First-principles data

LaAgO₃ (space group Pbcm), holes; r²SCAN + spin-orbit coupling (remark: The undoped crystal's own electrons and holes change the coefficient by 10 μV/K or more up to 10¹⁸ per cm³ at 900 K, and the second set's often at heavier doping and lower temperature too. Those values hang on the gap, and on giving electrons and holes the same relaxation time. r2SCAN usually makes a gap too narrow); thermoelectric power at 600 K and a carrier density of 1e+18 cm⁻³: 764 uV/K; thermoelectric power at 600 K and a carrier density of 1e+19 cm⁻³: 565 uV/K; thermoelectric power at 600 K and a carrier density of 1e+20 cm⁻³: 368 uV/K; thermoelectric power at 600 K and a carrier density of 1e+21 cm⁻³: 177 uV/K
MgCrO4 (space group C2/m), holes; r²SCAN + spin-orbit coupling (remark: The holes are so heavy that they may hop rather than move in bands, which the calculation assumes); thermoelectric power at 600 K and a carrier density of 1e+18 cm⁻³: 804 uV/K; thermoelectric power at 600 K and a carrier density of 1e+19 cm⁻³: 606 uV/K; thermoelectric power at 600 K and a carrier density of 1e+20 cm⁻³: 407 uV/K; thermoelectric power at 600 K and a carrier density of 1e+21 cm⁻³: 207 uV/K
Sr2Bi2O2S3 (space group C2/m), holes; HSE06 + spin-orbit coupling; thermoelectric power at 600 K and a carrier density of 1e+18 cm⁻³: 550 uV/K; thermoelectric power at 600 K and a carrier density of 1e+19 cm⁻³: 355 uV/K; thermoelectric power at 600 K and a carrier density of 1e+20 cm⁻³: 184 uV/K; thermoelectric power at 600 K and a carrier density of 1e+21 cm⁻³: 71 uV/K
RbPbPS4 (space group P212121), holes; r²SCAN + spin-orbit coupling; thermoelectric power at 600 K and a carrier density of 1e+18 cm⁻³: 784 uV/K; thermoelectric power at 600 K and a carrier density of 1e+19 cm⁻³: 586 uV/K; thermoelectric power at 600 K and a carrier density of 1e+20 cm⁻³: 388 uV/K; thermoelectric power at 600 K and a carrier density of 1e+21 cm⁻³: 192 uV/K
YPd₂Bi (space group Fm-3m), negative charge carriers (e⁻); r²SCAN + spin-orbit coupling (remark: The undoped crystal's own electrons and holes change the coefficient by 10 μV/K or more up to 10²¹ per cm³ at 300 K, up to 10²¹ at 600 K and up to 10²¹ at 900 K, and the second set's often at heavier doping and lower temperature too. Those values, of which some even have their sign reversed, hang on the overlap, and on giving electrons and holes the same relaxation time. HSE06 gives these bands no gap); thermoelectric power at 600 K and a carrier density of 1e+18 cm⁻³: 4 uV/K; thermoelectric power at 600 K and a carrier density of 1e+19 cm⁻³: 4 uV/K; thermoelectric power at 600 K and a carrier density of 1e+20 cm⁻³: 3 uV/K; thermoelectric power at 600 K and a carrier density of 1e+21 cm⁻³: -14 uV/K
AgTaS₃ (space group Cmcm), negative charge carriers (e⁻); r²SCAN + spin-orbit coupling (remark: The undoped crystal's own electrons and holes change the coefficient by 10 μV/K or more up to 10¹⁹ per cm³ at 300 K, up to 10²⁰ at 600 K and up to 10²⁰ at 900 K, and the second set's often at heavier doping and lower temperature too. Those values, of which some even have their sign reversed, hang on the gap, and on giving electrons and holes the same relaxation time. r2SCAN usually makes a gap too narrow. HSE06 gives these bands a gap of 0.41 eV); thermoelectric power at 600 K and a carrier density of 1e+18 cm⁻³: 25 uV/K; thermoelectric power at 600 K and a carrier density of 1e+19 cm⁻³: -10 uV/K; thermoelectric power at 600 K and a carrier density of 1e+20 cm⁻³: -117 uV/K; thermoelectric power at 600 K and a carrier density of 1e+21 cm⁻³: -54 uV/K
alpha-BaZn₂As₂, negative charge carriers (e⁻); HSE06 + spin-orbit coupling; thermoelectric power at 600 K and a carrier density of 1e+18 cm⁻³: -484 uV/K; thermoelectric power at 600 K and a carrier density of 1e+19 cm⁻³: -290 uV/K; thermoelectric power at 600 K and a carrier density of 1e+20 cm⁻³: -120 uV/K
RhSbO₄ (space group I4₁md), holes; HSE06 + spin-orbit coupling; thermoelectric power at 600 K and a carrier density of 1e+18 cm⁻³: 812 uV/K; thermoelectric power at 600 K and a carrier density of 1e+19 cm⁻³: 614 uV/K; thermoelectric power at 600 K and a carrier density of 1e+20 cm⁻³: 416 uV/K; thermoelectric power at 600 K and a carrier density of 1e+21 cm⁻³: 218 uV/K
tetragonal CaTiO₃, holes; r²SCAN + spin-orbit coupling; thermoelectric power at 600 K and a carrier density of 1e+18 cm⁻³: 817 uV/K; thermoelectric power at 600 K and a carrier density of 1e+19 cm⁻³: 619 uV/K; thermoelectric power at 600 K and a carrier density of 1e+20 cm⁻³: 421 uV/K; thermoelectric power at 600 K and a carrier density of 1e+21 cm⁻³: 227 uV/K
BaSrCaMgSi₂O₈ (space group P3m1), negative charge carriers (e⁻); r²SCAN + spin-orbit coupling; thermoelectric power at 600 K and a carrier density of 1e+18 cm⁻³: -480 uV/K; thermoelectric power at 600 K and a carrier density of 1e+19 cm⁻³: -285 uV/K; thermoelectric power at 600 K and a carrier density of 1e+20 cm⁻³: -117 uV/K; thermoelectric power at 600 K and a carrier density of 1e+21 cm⁻³: -71 uV/K
SrZrSi₃O₉ (space group P-6c2), negative charge carriers (e⁻); r²SCAN + spin-orbit coupling; thermoelectric power at 600 K and a carrier density of 1e+18 cm⁻³: -632 uV/K; thermoelectric power at 600 K and a carrier density of 1e+19 cm⁻³: -436 uV/K; thermoelectric power at 600 K and a carrier density of 1e+20 cm⁻³: -257 uV/K; thermoelectric power at 600 K and a carrier density of 1e+21 cm⁻³: -145 uV/K
21H-SiC, negative charge carriers (e⁻); r²SCAN + spin-orbit coupling; thermoelectric power at 600 K and a carrier density of 1e+18 cm⁻³: -497 uV/K; thermoelectric power at 600 K and a carrier density of 1e+19 cm⁻³: -298 uV/K; thermoelectric power at 600 K and a carrier density of 1e+20 cm⁻³: -107 uV/K
CaTa₂O₆ (space group Pm-3), negative charge carriers (e⁻); r²SCAN + spin-orbit coupling; thermoelectric power at 600 K and a carrier density of 1e+18 cm⁻³: -616 uV/K; thermoelectric power at 600 K and a carrier density of 1e+19 cm⁻³: -419 uV/K; thermoelectric power at 600 K and a carrier density of 1e+20 cm⁻³: -233 uV/K; thermoelectric power at 600 K and a carrier density of 1e+21 cm⁻³: -94 uV/K
low-temperature monoclinic BaBiO₃ (space group P2₁/c), holes; HSE06 + spin-orbit coupling; thermoelectric power at 600 K and a carrier density of 1e+18 cm⁻³: 558 uV/K; thermoelectric power at 600 K and a carrier density of 1e+19 cm⁻³: 492 uV/K; thermoelectric power at 600 K and a carrier density of 1e+20 cm⁻³: 295 uV/K; thermoelectric power at 600 K and a carrier density of 1e+21 cm⁻³: 103 uV/K
T2-MgAl2C2 (space group P-3m1), electrons; HSE06 + spin-orbit coupling; thermoelectric power at 600 K and a carrier density of 1e+18 cm⁻³: -615 uV/K; thermoelectric power at 600 K and a carrier density of 1e+19 cm⁻³: -417 uV/K; thermoelectric power at 600 K and a carrier density of 1e+20 cm⁻³: -227 uV/K; thermoelectric power at 600 K and a carrier density of 1e+21 cm⁻³: -81 uV/K
BaPt2P3 (space group P21/c), electrons; r²SCAN + spin-orbit coupling (remark: The undoped crystal's own electrons and holes change the coefficient by 10 μV/K or more up to 10¹⁸ per cm³ at 300 K, up to 10²⁰ at 600 K and up to 10²⁰ at 900 K, and the second set's often at heavier doping and lower temperature too. Those values, of which some even have their sign reversed, hang on the gap, and on giving electrons and holes the same relaxation time. r2SCAN usually makes a gap too narrow. HSE06 gives these bands a gap of 0.46 eV); thermoelectric power at 600 K and a carrier density of 1e+18 cm⁻³: 23 uV/K; thermoelectric power at 600 K and a carrier density of 1e+19 cm⁻³: -65 uV/K; thermoelectric power at 600 K and a carrier density of 1e+20 cm⁻³: -234 uV/K; thermoelectric power at 600 K and a carrier density of 1e+21 cm⁻³: -89 uV/K
CaCuScTe3 (space group P21/m), electrons; HSE06 + spin-orbit coupling; thermoelectric power at 600 K and a carrier density of 1e+18 cm⁻³: -525 uV/K; thermoelectric power at 600 K and a carrier density of 1e+19 cm⁻³: -330 uV/K; thermoelectric power at 600 K and a carrier density of 1e+20 cm⁻³: -138 uV/K; thermoelectric power at 600 K and a carrier density of 1e+21 cm⁻³: -38 uV/K
Ba₂Ta₂O₇ (space group Imma), negative charge carriers (e⁻); HSE06 + spin-orbit coupling; thermoelectric power at 600 K and a carrier density of 1e+18 cm⁻³: -555 uV/K; thermoelectric power at 600 K and a carrier density of 1e+19 cm⁻³: -360 uV/K; thermoelectric power at 600 K and a carrier density of 1e+20 cm⁻³: -184 uV/K; thermoelectric power at 600 K and a carrier density of 1e+21 cm⁻³: -77 uV/K
Na₄P₂S₆ (space group C2/m), holes; r²SCAN + spin-orbit coupling; thermoelectric power at 600 K and a carrier density of 1e+18 cm⁻³: 705 uV/K; thermoelectric power at 600 K and a carrier density of 1e+19 cm⁻³: 507 uV/K; thermoelectric power at 600 K and a carrier density of 1e+20 cm⁻³: 310 uV/K; thermoelectric power at 600 K and a carrier density of 1e+21 cm⁻³: 124 uV/K
CaAu₂SnSe₄ (space group I222), holes; HSE06 + spin-orbit coupling; thermoelectric power at 600 K and a carrier density of 1e+18 cm⁻³: 548 uV/K; thermoelectric power at 600 K and a carrier density of 1e+19 cm⁻³: 351 uV/K; thermoelectric power at 600 K and a carrier density of 1e+20 cm⁻³: 164 uV/K; thermoelectric power at 600 K and a carrier density of 1e+21 cm⁻³: 46 uV/K
VO(AsO₄) (space group Pnma), negative charge carriers (e⁻); r²SCAN + spin-orbit coupling (remark: The electrons are so heavy that they may hop rather than move in bands, which the calculation assumes); thermoelectric power at 600 K and a carrier density of 1e+18 cm⁻³: -777 uV/K; thermoelectric power at 600 K and a carrier density of 1e+19 cm⁻³: -579 uV/K; thermoelectric power at 600 K and a carrier density of 1e+20 cm⁻³: -380 uV/K; thermoelectric power at 600 K and a carrier density of 1e+21 cm⁻³: -180 uV/K
ordered Ba₁.₅Sr₀.₅YSbO₆ (space group R3), holes; HSE06 + spin-orbit coupling; thermoelectric power at 600 K and a carrier density of 1e+18 cm⁻³: 801 uV/K; thermoelectric power at 600 K and a carrier density of 1e+19 cm⁻³: 603 uV/K; thermoelectric power at 600 K and a carrier density of 1e+20 cm⁻³: 404 uV/K; thermoelectric power at 600 K and a carrier density of 1e+21 cm⁻³: 205 uV/K
BaTa6O16 (space group Amm2), holes; HSE06 + spin-orbit coupling; thermoelectric power at 600 K and a carrier density of 1e+18 cm⁻³: 698 uV/K; thermoelectric power at 600 K and a carrier density of 1e+19 cm⁻³: 500 uV/K; thermoelectric power at 600 K and a carrier density of 1e+20 cm⁻³: 302 uV/K; thermoelectric power at 600 K and a carrier density of 1e+21 cm⁻³: 117 uV/K
PtGeSe (space group Pca2₁), holes; r²SCAN + spin-orbit coupling (remark: The undoped crystal's own electrons and holes change the coefficient by 10 μV/K or more up to 10¹⁸ per cm³ at 600 K and up to 10¹⁹ at 900 K, and the second set's often at heavier doping and lower temperature too. Those values, of which some even have their sign reversed, hang on the gap, and on giving electrons and holes the same relaxation time. r2SCAN usually makes a gap too narrow. HSE06 gives these bands a gap of 0.86 eV); thermoelectric power at 600 K and a carrier density of 1e+18 cm⁻³: 608 uV/K; thermoelectric power at 600 K and a carrier density of 1e+19 cm⁻³: 450 uV/K; thermoelectric power at 600 K and a carrier density of 1e+20 cm⁻³: 264 uV/K; thermoelectric power at 600 K and a carrier density of 1e+21 cm⁻³: 104 uV/K
TiSnO₄ (space group I-4m2), holes; r²SCAN + spin-orbit coupling; thermoelectric power at 600 K and a carrier density of 1e+18 cm⁻³: 816 uV/K; thermoelectric power at 600 K and a carrier density of 1e+19 cm⁻³: 618 uV/K; thermoelectric power at 600 K and a carrier density of 1e+20 cm⁻³: 420 uV/K; thermoelectric power at 600 K and a carrier density of 1e+21 cm⁻³: 222 uV/K
MgZnSi2P4 (space group I-4), holes; HSE06 + spin-orbit coupling; thermoelectric power at 600 K and a carrier density of 1e+18 cm⁻³: 649 uV/K; thermoelectric power at 600 K and a carrier density of 1e+19 cm⁻³: 453 uV/K; thermoelectric power at 600 K and a carrier density of 1e+20 cm⁻³: 272 uV/K; thermoelectric power at 600 K and a carrier density of 1e+21 cm⁻³: 129 uV/K
Sn₃S₄ (space group C2/m), holes; HSE06 + spin-orbit coupling; thermoelectric power at 600 K and a carrier density of 1e+18 cm⁻³: 531 uV/K; thermoelectric power at 600 K and a carrier density of 1e+19 cm⁻³: 339 uV/K; thermoelectric power at 600 K and a carrier density of 1e+20 cm⁻³: 178 uV/K; thermoelectric power at 600 K and a carrier density of 1e+21 cm⁻³: 86 uV/K
Ga₅P₃Se₃ (space group Pmm2), holes; HSE06 + spin-orbit coupling; thermoelectric power at 600 K and a carrier density of 1e+18 cm⁻³: 586 uV/K; thermoelectric power at 600 K and a carrier density of 1e+19 cm⁻³: 388 uV/K; thermoelectric power at 600 K and a carrier density of 1e+20 cm⁻³: 192 uV/K; thermoelectric power at 600 K and a carrier density of 1e+21 cm⁻³: 44 uV/K
TiGeO₄ (space group P2₁/c), negative charge carriers (e⁻); r²SCAN + spin-orbit coupling; thermoelectric power at 600 K and a carrier density of 1e+18 cm⁻³: -662 uV/K; thermoelectric power at 600 K and a carrier density of 1e+19 cm⁻³: -465 uV/K; thermoelectric power at 600 K and a carrier density of 1e+20 cm⁻³: -274 uV/K; thermoelectric power at 600 K and a carrier density of 1e+21 cm⁻³: -128 uV/K
Zn₂Ni₃O₈ (space group C2/m), holes; r²SCAN+U + spin-orbit coupling (remark: The undoped crystal's own electrons and holes change the coefficient by 10 μV/K or more up to 10¹⁹ per cm³ at 900 K, and the second set's often at heavier doping and lower temperature too. Those values hang on the gap, and on giving electrons and holes the same relaxation time. HSE06 gives these bands a gap of 2.32 eV); thermoelectric power at 600 K and a carrier density of 1e+18 cm⁻³: 762 uV/K; thermoelectric power at 600 K and a carrier density of 1e+19 cm⁻³: 566 uV/K; thermoelectric power at 600 K and a carrier density of 1e+20 cm⁻³: 368 uV/K; thermoelectric power at 600 K and a carrier density of 1e+21 cm⁻³: 171 uV/K
CuTaS₃ (space group Pnma), negative charge carriers (e⁻); r²SCAN + spin-orbit coupling (remark: The undoped crystal's own electrons and holes change the coefficient by 10 μV/K or more up to 10¹⁹ per cm³ at 600 K and up to 10²⁰ at 900 K, and the second set's often at heavier doping and lower temperature too. Those values hang on the gap, and on giving electrons and holes the same relaxation time. r2SCAN usually makes a gap too narrow); thermoelectric power at 600 K and a carrier density of 1e+18 cm⁻³: -292 uV/K; thermoelectric power at 600 K and a carrier density of 1e+19 cm⁻³: -482 uV/K; thermoelectric power at 600 K and a carrier density of 1e+20 cm⁻³: -298 uV/K; thermoelectric power at 600 K and a carrier density of 1e+21 cm⁻³: -113 uV/K
MgZrN₂ (space group Pnma), negative charge carriers (e⁻); r²SCAN + spin-orbit coupling; thermoelectric power at 600 K and a carrier density of 1e+18 cm⁻³: -586 uV/K; thermoelectric power at 600 K and a carrier density of 1e+19 cm⁻³: -389 uV/K; thermoelectric power at 600 K and a carrier density of 1e+20 cm⁻³: -197 uV/K; thermoelectric power at 600 K and a carrier density of 1e+21 cm⁻³: -63 uV/K